First-principles data

Formula; Symmetry; Case; Method; Remark; Result
AgTi2Te4; P-1; -; HSE06; -; calculated smallest valence-to-conduction band separation at the same k-point 0.15 eV
tetragonal Ca₂FePdH₆; P4/mmm, no. 123; -; r²SCAN; -; ΔHf -0.5 eV per atom
Ba5CaAu4; C2/m; -; r²SCAN; -; elastic constant C46 -1.5 GPa
orthorhombic Ag₃TeF₇; Cmc2₁, no. 36; -; r²SCAN shifted to the HSE06 gap; -; "n(0) 1.68; optical permittivity ε_opt 2.83; index of refraction at 589 nm 1.71; double refraction at long wavelengths 0.050; birefringence Δn at 589 nm 0.055; Abbe number 32"
hexagonal Cs₃MgTiBr₉; P6₃22, no. 182; wavelength: 589; HSE06; -; "real part of the complex refractive index at 589 nm from HSE06 bands 2.00; Δn at 589 nm (HSE06 bands) 0.019"
monoclinic Ti₂Pd₃Au₆; C2/m, no. 12; -; r²SCAN; -; "Ti 3d PDOS at EF (states/eV/Ti atom) 1.24; Pd 4d PDOS at EF (states/eV/Pd atom) 0.21; Au 5d PDOS at EF (states/eV/Au atom) 0.086"
YHf3N4; P63/mmc; -; GGA-PBEsol; -; bulk modulus B 248 GPa
orthorhombic Pd₃B; Pnma, no. 62; (001) face, B termination above Pd; r²SCAN; -; surface relaxation Δz of the outer B atoms (relative to the slab center, outward positive) -0.62 angstrom
PdAu4Zn; C2/m; -; r²SCAN; -; "abs(CQ) for Zn 3.89 MHz; highest-frequency Zn NQR line 1.09 MHz"
orthorhombic Ba₅(BO₃)₃(CN); C222₁, no. 20; (011) face; r²SCAN; -; surface energy per unit area 0.7 J/m²
monoclinic SrCuScS₃; C2/m, no. 12; -; r²SCAN; -; "distance to the convex hull 90 meV/atom; E_coh 4.87 eV per atom; density ρ 3.97 g cm⁻³"
C6H4F8N2O6; P-1; -; HSE06+BSE; -; "Eb (lowest direct exciton) 5.321 eV; lowest bright exciton energy 3.858 eV"
orthorhombic Ba₄MgSi₂N₆; Fddd, no. 70; K dopant on a Ba site (KBa), 16g site at (0.12, 0.12, 0.47); r²SCAN with HSE06 band edges; further charges may be stable; FWHM at 300 K of the luminescence from electron capture by a centre of charge 0 0.50 eV
hexagonal LaIrAs; P6₃/mmc, no. 194; -; r²SCAN; -; "absorption cross section per unit volume of a small sphere in water from 400 to 700 nm 18 μm²/μm³; absorption cross section per unit volume of a small sphere in water from 700 to 1350 nm 7.9 μm²/μm³"
trigonal Rb₂PuCl₆; P3̄m1, no. 164; -; GGA-PBEsol; doubtful; orientationally averaged effective hole mass (harmonic average) 4.914 m₀
tetragonal MgInZr₈Au₂; I4/mmm, no. 139; -; MACE-MPA-0 (machine-learned potential); -; ΔHf -0.3 eV per atom
NbAu2; Cmcm; Cu substituting for Au, 1 in 24; r²SCAN; -; "a-axis lattice constant 8.567 angstrom; lattice constant b 5.021 angstrom; c 4.807 angstrom; mean dopant–neighbour distance over the 12 closest atoms 2.864 angstrom; ΔV/V (per-atom volumes) -0.707 %"
tetragonal Cr₂Ir₃Zn; P4/mmm, no. 123; -; r²SCAN; -; "interband contribution to ε2 at 0.5 eV 98; interband contribution to ε2 at 0.75 eV 71; interband contribution to ε2 at 1 eV 55; interband contribution to ε2 at 1.25 eV 44; interband contribution to ε2 at 1.5 eV 38; interband contribution to ε2 at 2 eV 31"
NaZnAs; P4/nmm; holes; r²SCAN+SOC; The undoped crystal's own electrons and holes change the coefficient by 10 μV/K or more up to 10¹⁸ per cm³ at 900 K, and the second set's often at heavier doping and lower temperature too. Those values hang on the gap, and on giving electrons and holes the same relaxation time. r2SCAN usually makes a gap too narrow; "thermopower at 900 K for a doping level of 1e+18 cm⁻³ 440 μV/K; thermopower at 900 K for a doping level of 1e+19 cm⁻³ 498 μV/K; thermopower at 900 K for a doping level of 1e+20 cm⁻³ 308 μV/K; thermopower at 900 K for a doping level of 1e+21 cm⁻³ 132 μV/K"
orthorhombic AgAuC₂N₂S₂; Pmn2₁, no. 31; -; GGA-PBEsol; -; "mean electronic dielectric constant ε∞ 4.750; polarization-averaged long-wavelength refractive index 2.179"
InGa3Sb2As2; R3m; -; r²SCAN; -; wavenumber of the lowest-lying optical phonon at the Brillouin zone centre (negative if imaginary) 37.40 1/cm
orthorhombic Ca₆InAl₂; Immm, no. 71; -; r²SCAN; -; "plasma frequency ωp 2.27 eV; root-mean-square Fermi velocity 3.20 ×10⁵ m/s; figure of merit ρ0λ 34.2 ×10⁻¹⁶ Ω m²; minimum plasma energy ħω_p 1.42 eV; ωp,max 2.60 eV; electrical resistivity times electron mean free path (ρ·λ) for transport along the best axis 24.7 ×10⁻¹⁶ Ω m²"
monoclinic Cs₂ZnAt₄; P2₁/m, no. 11; -; r²SCAN+rVV10; -; "distance to the convex hull 0.0 meV/atom; density ρ 5.77 g cm⁻³; formation energy with SOC -1.042 eV per atom"
hexagonal MnFe₆Ge₆; P6/mmm, no. 191; -; r²SCAN; -; "modulus of elasticity in shear 72.6 GPa; Young's modulus 182 GPa; transverse contraction ratio 0.26; density ρ 7.76 g cm⁻³; B 125 GPa; universal anisotropy 0.57"
Rb2UBr5; Pnma; -; r²SCAN+U; -; spontaneous magnetization 0.12 T
monoclinic Th₂PuS₃; C2/m, no. 12; -; r²SCAN; -; mean atomic volume 23 Å^3/atom
monoclinic InGa₃As₃N; Pm, no. 6; uniaxial [001] strain of +1.2%; PET-MAD-S 1.6 (machine-learned potential); without LO-TO splitting; maximum zone-center phonon frequency (no LO-TO splitting) 537 1/cm
Co3O2F4; P21; -; r²SCAN+U; -; ΔHf -1.8 eV per atom
tetragonal MgGa₂GeN₄; I4̄2m, no. 121; -; r²SCAN; -; energy separation between the two highest valence bands 0.00 eV
K2(HF)4(HF2)F; P21/c; -; r²SCAN; -; "average phonon frequency of the K atoms 123 1/cm; average phonon frequency of the H atoms 1485 1/cm; average phonon frequency of the F atoms 237 1/cm"
orthorhombic CaFe₂(PO₄)₂(OH); Pbam, no. 55; -; r²SCAN+U; -; "antiferromagnetic-to-paramagnetic transition temperature 17 K; magnetic transition temperature (MFA) 121 K; asymptotic Curie temperature -169 K"
rhombohedral CdZn₅S₆; R3m, no. 160; -; GGA-PBEsol; -; "wavenumber of the lowest-lying optical phonon at the Brillouin zone centre (negative if imaginary) 34.67 1/cm; average κL at 300 K 13.05 W/m-K; κ_lat ⊥ c at 300 K 15.09 W/m-K; κph ∥ c at 300 K 8.982 W/m-K; κl,avg (300 K, no isotope scattering) 14.07 W/m-K"